Computed values

Calculations on C6H5FN2 (P-1) (at 1.5 GPa) with r²SCAN+D3(BJ) yield a longest distance from N to its first shell of neighbours of 1.431 Å and a change in volume of -9.014 %.
With HSE06+D3, we obtain for C4H4N8O2 (P21/c) (-2.4% uniaxial strain along [001]) a longest distance from N to its first shell of neighbours of 1.407 Å and a mean transverse strain of 1.117 %.